DFT results

| Compound | Symmetry | System | Method | Remark | Result |
|---|---|---|---|---|---|
| Bi4V2O11 | Cm | interstitial H | HSE06 hybrid DFT | further charges may be stable; The perfect crystal gains by a distortion that a defect or a carrier set off in another calculation, so it is probably unstable at 0 K, and these numbers are for the undistorted form | transition level above valence band (+1/0) 2.55 eV; transition level below conduction band (+1/0) 1.15 eV |
| Hg2PaF7 | Cc | - | r2SCAN+rVV10 | - | mean Bader charge (Hg) 0.79 e; mean Bader charge (Pa) 3.32 e; mean Bader charge (F) -0.70 e |
| MnRh5B2 | Immm | - | r2SCAN meta-GGA | - | states at the Fermi level per eV per atom of its element (Mn 3d) 0.24; states at the Fermi level per eV per atom of its element (Rh 4d) 0.92; states at the Fermi level per eV per atom of its element (B 2p) 0.11 |
| Mg2HgZn2S5 | I-4m2 | - | PET-OMat-S+D3(BJ) (machine-learned potential) | - | shear modulus (Hill average) 22.32 GPa; Young's modulus (Hill average) 60.09 GPa; elastic constant C11 102.2 GPa; elastic constant C12 35.84 GPa; elastic constant C13 56.56 GPa; elastic constant C33 83.13 GPa |
| Sc2SbS | R3m | (11-20) facet, 7.4 Å film | r2SCAN meta-GGA | - | density of states within about 0.2 eV of the Fermi level 0.356 states/eV per atom |
| Ba2PdF6 | Cmce | F 1s XPS peak, reference: LiF, in space group 225 | r2SCAN meta-GGA | - | initial state part of the shift 2.86 eV; screening part of the shift -1.22 eV |
| La2ScPt3Sn4 | P-4m2 | - | r2SCAN meta-GGA | - | resistivity times mean free path along worst axis 82.9 ×10⁻¹⁶ Ω m² |
| Hf6AuIn | Pm-3 | - | r2SCAN meta-GGA | - | unscreened plasma energy of free electrons 2.97 eV; lowest plasmon 15.54 eV; plasmonic quality −ε1/ε2 at 633 nm 0.47; sunlight absorbed by an opaque piece 35 %; daylight through a 10 nm film 20 %; mean interband ε2 from 800 to 2500 nm 51 |